Computed values

1. D019 yttrium trialuminide [P6_3/mmc]: RPBE volume of the unit cell 161.5 Å³, number of atoms in the cell 8
2. Ta3Mo [C2/m]: PBEsol volume of the unit cell (16 atoms) 271.9 Å³
3. (HPOF2)(PF3) [P21/m]: r2SCAN+rVV10 volume of the unit cell 256.1 Å³, number of atoms in the cell 18
4. Pt2CuGa [P4/mmm]: PBEsol volume of the unit cell (Z = 1) 55.14 Å³
5. Cd15SnSe16 [Im-3m]: B3LYP volume of the unit cell 1569 Å³, number of formula units Z 2, volume per atom 24.51 Å³
6. AgMnSe2 [I-42d]: r2SCAN+rVV10 volume of the unit cell 392.8 Å³, number of atoms in the cell 16, volume per atom 24.55 Å³
7. Sc3Y2N5 [I4/mmm]: PBEsol volume of the unit cell (20 atoms) 250.7 Å³
8. AcMn2O6 [P-31m]: r2SCAN+U volume of the unit cell (Z = 1) 114.4 Å³, volume per atom 12.71 Å³
9. bcc aluminium: LDA volume of the unit cell 32.52 Å³, number of atoms in the cell 2
10. LiCaSn2 [F-43m]: PBEsol volume of the unit cell 405.6 Å³, number of atoms in the cell 16
11. Mg2Zn3CdSe4Te2 [P1]: PBEsol volume of the unit cell 317.1 Å³, number of atoms in the cell 12, volume per atom 26.43 Å³
12. BVS4 [I-4]: PET-MAD-S 1.6+D3(BJ) (machine-learned potential) volume of the unit cell 240.9 Å³, number of atoms in the cell 12